formula	symmetry	method	result
AgAlS2	No. 166	PET-OMat-S+D3(BJ) (machine-learned potential)	cell volume (hexagonal axes) 231.0 Å³; number of formula units Z 3
CuInSiTe4	No. 82	r²SCAN+rVV10	unit cell volume (Z = 2) 432.0 Å³; volume per atom 30.86 Å³
Li4IrCu	No. 97	LDA	cell volume 174.5 Å³; number of atoms in the cell 12
Zn3As2S2	No. 141	r²SCAN+rVV10	cell volume V 581.0 Å³; number of atoms in the cell 28; volume per atom 20.75 Å³
AlGaO3	No. 8	PET-OMAD-S (machine-learned potential)	cell volume (Z = 4) 200.0 Å³
Zr3Ru3SiP2	No. 189	r²SCAN	unit-cell volume (9 atoms) 138.7 Å³
LaRu2Si2	No. 139	GGA-PBE	volume of the unit cell (10 atoms) 180.7 Å³; volume per atom 18.07 Å³
CaZn3V2O8	R-3m	PET-OMat-S (machine-learned potential)	conventional cell volume (hexagonal axes) 491.0 Å³; number of atoms in the cell 42
NbRu4Al3	No. 123	PET-OMAD-S (machine-learned potential)	cell volume 109.9 Å³; number of formula units Z 1
B2 MnRh	-	MACE-MPA-0 (machine-learned potential)	unit cell volume 28.30 Å³; number of formula units Z 1
Ag	Fm-3m	GGA-PBEsol	cell volume V 66.59 Å³; number of atoms in the cell 4; volume per atom 16.65 Å³
YSc3Ge4	No. 8	AM05	cell volume 313.3 Å³; number of formula units Z 2; volume per atom 19.58 Å³
RhAg2Zn4	No. 139	r²SCAN	unit-cell volume 223.8 Å³; number of atoms in the cell 14
SiAsTe3	R-3	r²SCAN+rVV10	cell volume V (hexagonal axes) 891.9 Å³; number of formula units Z 6
Pb2BiI	No. 166	GGA-PBEsol	unit cell volume (hexagonal axes) 429.7 Å³; number of atoms in the cell 12
RhBO3	No. 167	r²SCAN	unit cell volume (hexagonal axes, 30 atoms) 270.3 Å³
cubic SrF2	Fm-3m	GGA-PBEsol	cell volume V 191.8 Å³; number of atoms in the cell 12
CuIF6	No. 156	r²SCAN	unit cell volume (Z = 3) 431.2 Å³
Zr7MnPt8Sn8	No. 216	r²SCAN	volume of the unit cell 2066 Å³; number of atoms in the cell 96; volume per atom 21.52 Å³
triclinic bikitaite (LiAlSi2O6·H2O)	-	r²SCAN	cell volume V (26 atoms) 294.1 Å³
Ti2IrSi2	No. 127	SevenNet-0 (machine-learned potential)	volume of the conventional unit cell (Z = 2) 147.7 Å³
antifluorite Na2Se	-	GGA-PBEsol	volume of the conventional unit cell (Z = 4) 309.2 Å³
Nb4VRu	P4/mmm	r²SCAN	unit-cell volume 98.94 Å³; number of formula units Z 1
Co2PtSb6	No. 162	r²SCAN	unit cell volume 195.0 Å³; number of formula units Z 1